Simulation summary

| Compound | Symmetry | Case | Functional | Remark | Result |
|---|---|---|---|---|---|
| RhGa$_{0.5}$Mg$_{0.5}$ | Pm-3m, no. 221 | configurationally random alloy | r²SCAN | - | E$_{mix}$ -118.1 meV per atom; interaction parameter Ω -0.945 eV per shared site; ρ$_{calc}$ 8.91 g/cm3; V/V$_{Vegard}$ − 1 -1.2 % |
| 4H-SiC | P63mc | C on Si's site next to Cl on C's site | HSE | C_Si–Cl_C(-1) can rearrange into a lower defect; C_Si–Cl_C can rearrange into a lower defect | binding energy for E$_F$ at the CBM (positive = bound) 2.43 eV |
| Ca3Cu4Ge4 | Immm | - | r2SCAN+rVV10 | - | G-modulus 53 GPa; Young modulus 130 GPa |
| triclinic CaSi$_2$O$_5$ | - | temp. 300 K | r²SCAN | - | third-order force as a percentage of the second-order force for classical thermal displacements 12; percent 4-phonon contribution to τ⁻¹ of heat-carrying phonons 5; coherences' conductivity κ$_C$ as a percentage of total lattice thermal conductivity 11 |
| InAlS3 | Cmc21 | holes | r2SCAN + SOC | - | thermoelectric power at 900 K and a carrier density of 1e+18 cm⁻³ 755 μV K⁻¹; thermoelectric power at 900 K and a carrier density of 1e+19 cm⁻³ 557 μV K⁻¹; thermoelectric power at 900 K and a carrier density of 1e+20 cm⁻³ 360 μV K⁻¹; thermoelectric power at 900 K and a carrier density of 1e+21 cm⁻³ 172 μV K⁻¹ |
| C$_4$HClN$_2$S$_2$ | P2$_1$/c, no. 14 | under 1 GPa pressure | PET-OMat-S+D3(BJ) (machine-learned potential) | - | lowest Γ-point phonon frequency excluding acoustic modes (imaginary reported as negative) 45.14 cm⁻¹ |
| KSn$_2$Br$_5$ | I4/mcm, no. 140 | (101) surface, top layer a half-occupied layer of Br, then Br and Sn, from the bulk band edges | r2SCAN+rVV10 | - | VBM depth below vacuum 6.37 eV |
| VTc$_6$Ge | P-6m2, no. 187 | - | r²SCAN | - | ρ$_{calc}$ 10.50 g/cm3; decomposition energy ΔE$_d$ (compound minus competing phases) 212 meV per atom; cohesive energy (E$_{coh}$) 5.73 eV atom⁻¹; DOS at E$_F$ 1.10 per eV per atom |
| SmCuS$_2$ | P2$_1$/c, no. 14 | (102) surface | r²SCAN | 4f levels left out | VBM depth below vacuum 4.71 eV |
| CaAg$_2$Ga$_4$ | C2/m, no. 12 | - | r²SCAN | - | Re(ε) at 633 nm -10; imaginary part of the dielectric function at 633 nm 25 |
| Y$_6$SnGeC$_2$ | Fm-3m, no. 225 | - | HSE | - | lowest Γ-point phonon frequency excluding acoustic modes (imaginary reported as negative) 49.68 cm⁻¹ |
| YCuS2 | Pnma | electrons | r2SCAN + SOC | - | thermoelectric power at 900 K and a carrier density of 1e+18 cm⁻³ -739 μV K⁻¹; thermoelectric power at 900 K and a carrier density of 1e+19 cm⁻³ -541 μV K⁻¹; thermoelectric power at 900 K and a carrier density of 1e+20 cm⁻³ -344 μV K⁻¹; thermoelectric power at 900 K and a carrier density of 1e+21 cm⁻³ -159 μV K⁻¹ |
| BaCu$_2$Ge | R-3m, no. 166 | - | r²SCAN | - | heat of formation -0.28 eV atom⁻¹ |
| Cd$_4$InO$_5$ | I4/m, no. 87 | spin-orbit: if heavy | isotropic Eliashberg theory in r2SCAN | - | superconducting critical temperature T$_c$ (isotropic Migdal–Eliashberg, r2SCAN, with any spin–orbit coupling correction) 0.0 K |
| ZnO(000-1)/HfW$_2$ interface | - | - | r²SCAN | - | interface energy E$_{int}$ -4.37 J m⁻² |
| Sc$_6$Ru$_7$Al$_{16}$ | Fm-3m, no. 225 | Mössbauer hyperfine parameters of 99Ru | r²SCAN | - | mean isomer shift δ with respect to metallic ruthenium -0.16 mm/s |
| Sm2Cr2C3 | C2/m | - | r²SCAN | - | maximum ρλ over the transport axes 56.0 ×10⁻¹⁶ Ω m² |
| amorphous Sc$_{40}$O$_{60}$ | - | fluorine interstitial, arithmetic mean over sites | HSE | this method failed its lab check; a learned potential made the glass | acceptor ionization energy (0/-1) 0.96 eV; (0/-1) charge transition level below the CBM 4.53 eV |
| La$_6$RuIrAu$_2$ | P2$_1$/c, no. 14 | - | r²SCAN | - | 5d orbital population per La atom (occupied states) 2.1; centroid of the occupied La 5d PDOS (E$_F$ = 0) -2.00 eV; 4f orbital population per La atom (occupied states) 0.2; centroid of the occupied La 4f PDOS (E$_F$ = 0) -1.95 eV; 4d orbital population per Ru atom (occupied states) 7.4; centroid of the occupied Ru 4d PDOS (E$_F$ = 0) -2.14 eV |
| amorphous Hf57Al43 oxynitride with 22% N | - | - | r2SCAN+rVV10 | a learned potential made the glass | density d 7.44 g/cm3 |
| ScAl$_5$N$_6$ | P-4m2, no. 115 | biaxial ε$_∥$ = +1.6%, (110) plane | GGA-PBEsol | - | volume per atom 11.2 Å^3/atom |
| Fe$_2$Co$_5$Zn | I4/mmm, no. 139 | - | MACE-MPA-0 (machine-learned potential) | without LO-TO splitting | highest phonon wavenumber at q = 0 (without LO–TO splitting) 253 cm⁻¹ |
| MgZnS$_2$ | Pna2$_1$, no. 33 | - | HSE | - | total magnetic moment per atom 0.00 μB/atom |
| GaPSe$_4$ | P-42c, no. 112 | - | HLE17 | - | calculated band gap 1.96 eV |
| PtPdCu$_6$ | P4/mmm, no. 123 | - | GGA-PBEsol | - | heat of formation -0.11 eV atom⁻¹ |
| Sr$_2$Ga$_2$O$_5$ | Pbca, no. 61 | (100) surface | r²SCAN | - | VBM depth below vacuum 4.87 eV |
| ZrNiRhIr | Pmmm | - | r²SCAN | - | Zr 4d contribution to N(E$_F$) in states per eV per Zr atom 0.28; Ni 3d contribution to N(E$_F$) in states per eV per Ni atom 0.82; Rh 4d contribution to N(E$_F$) in states per eV per Rh atom 0.85; Ir 5d contribution to N(E$_F$) in states per eV per Ir atom 0.90 |
| Cu$_8$Au$_4$In | Pmm2, no. 25 | - | r²SCAN | - | EFG V$_{zz}$ (In) 17.7 ×10²¹ V/m²; EFG asymmetry (In) 0.24; magnitude of C$_Q$(In) 331 MHz; highest In NQR frequency 55.0 MHz |
| In2BiAs | I-42d | - | r2SCAN+rVV10 | - | reflectivity (450 nm) 38 %; reflectivity (550 nm) 39 %; reflectivity (633 nm) 43 %; reflectivity (650 nm) 44 % |
| gamma-Zn3(PO4)2 | P21/c | - | r²SCAN | without LO-TO splitting | highest phonon wavenumber at q = 0 (without LO–TO splitting) 1120 cm⁻¹ |
| Zr$_6$TaIn$_5$ | Cmmm, no. 65 | - | r²SCAN | - | reflectivity (450 nm) 50 %; reflectivity (550 nm) 52 %; reflectivity (633 nm) 52 %; reflectivity (650 nm) 52 % |
| Y$_5$Ir$_2$Ga | I4/mcm, no. 140 | - | r²SCAN | - | net spin moment μ$_S$ from a spin-orbit calculation 0.43 μB per formula unit |